Computed values

| Crystal | Symmetry | Method | Result |
|---|---|---|---|
| NiY2Zn | No. 11 | r2SCAN+rVV10 | unit cell volume (8 atoms) 170.8 Å³ |
| In4PdPt3 | No. 146 | DFT-r2SCAN | unit cell volume (hexagonal axes) 430.3 Å³; number of atoms in the cell 24 |
| Mg3Mn2N10Ti5 | No. 8 | DFT-r2SCAN | conventional cell volume (Z = 2) 382.4 Å³; volume per atom 9.560 Å³ |
| Br4Np | No. 12 | r2SCAN+rVV10 | cell volume 671.8 Å³; number of atoms in the cell 20 |
| ClLaSe | No. 62 | r2SCAN+rVV10 | volume of the conventional unit cell 300.8 Å³; number of formula units Z 4 |
| Ag4AlAu5 | No. 123 | PET-MAD-S 1.6 (machine-learned potential) | unit cell volume 172.6 Å³; number of formula units Z 1; volume per atom 17.26 Å³ |
| CuO3Y | No. 62 | DFT-r2SCAN | unit cell volume 225.0 Å³; number of atoms in the cell 20 |
| Ag6In | No. 148 | DFT-r2SCAN | unit cell volume (hexagonal axes, 21 atoms) 379.9 Å³ |
| Co3Au2O6 | P-3m1 | r2SCAN+U | conventional cell volume 116.9 Å³; number of atoms in the cell 11 |
| Cl8HfTh | No. 119 | DFT-PBEsol | cell volume V 487.7 Å³; number of atoms in the cell 20 |
| O2Sr | No. 63 | DFT (LDA) | unit cell volume 195.8 Å³; number of formula units Z 4 |
| As2In3Sb | No. 156 | DFT-PBEsol | conventional cell volume 182.0 Å³; number of atoms in the cell 6 |
| BiSe2 | R-3m | r2SCAN+D4 | volume of the conventional unit cell (hexagonal axes) 250.0 Å³; number of atoms in the cell 9; volume per atom 27.78 Å³ |
| Mg5O18Ta4Zn3 | No. 143 | r2SCAN+rVV10 | conventional cell volume 322.2 Å³; number of formula units Z 1 |
| BaPtSr | No. 156 | SevenNet-0 (machine-learned potential) | unit cell volume (3 atoms) 140.7 Å³ |
| CaFe4MgP4 | No. 123 | r2SCAN+rVV10 | unit cell volume 133.5 Å³; number of atoms in the cell 10; volume per atom 13.35 Å³ |